Simulation summary

Task: estimate the r2SCAN result for CoPTe (Pca21).
Answer: ΔHf -0.23 eV per atom

Q: What does r²SCAN shifted to the HSE06 gap give for Tl₂Cr₂GeS₆ (C2/m, #12)?
A: The static index of refraction (electronic only) is 3.00, the ion-clamped dielectric constant is 9.00, the n at 589 nm is 3.65, the birefringence in the long-wavelength limit is 0.043, the birefringence value (Δn) at λ = 589 nm is 0.158 and the E_onset (direct absorption, α = 1/μm) is 1.79 eV.

Task: estimate the r²SCAN+rVV10 result for the Fm-3m strontium fluoride (110)/Pnma strontium stannate (001) interface.
Answer: work per unit area to separate the interface into two free surfaces 0.949 J/m², shortest film–substrate distance 2.42 Å and interface dipole potential step ΔV -0.803 eV

Q: What does HSE06+SOC give for electrons as charge carriers in rocksalt PbTe (Fm-3m, #225)?
A: The thermoelectric power (TEP) at 900 K with doping of 1e+18 per cubic centimetre is -31 μV K⁻¹, the thermoelectric power (TEP) at 900 K with doping of 1e+19 per cubic centimetre is -130 μV K⁻¹ and the thermoelectric power (TEP) at 900 K with doping of 1e+20 per cubic centimetre is -123 μV K⁻¹.

Q: What does r2SCAN give for Sr₂Ni₄Ga₃Ge (P-4m2, #115)?
A: The ⟨V_Bader⟩(Sr) is 17.4 Å³, the ⟨V_Bader⟩(Ni) is 16.8 Å³, the ⟨V_Bader⟩(Ga) is 17.8 Å³ and the ⟨V_Bader⟩(Ge) is 19.6 Å³.

Q: What does r2SCAN give for Si₃C₄ (Pna2₁, #33) (remark: without LO-TO splitting)?
A: The highest phonon wavenumber at q = 0 (without LO–TO splitting) is 1646 cm-1.

Task: estimate the r2SCAN result for HfZrNi₂Ge₄ (P4mm, #99).
Answer: relative change in magnetic moment per unit volumetric strain, (dM/M)/(dV/V) 2.27 and bulk modulus 134 GPa

Task: estimate the r²SCAN with hybrid band edges result for a-TiO₁.₂₂N₀.₅₂ on germanium (remark: a learned potential made the glass; this method failed its lab check).
Answer: electron injection barrier 0.799 eV and hole injection barrier 1.669 eV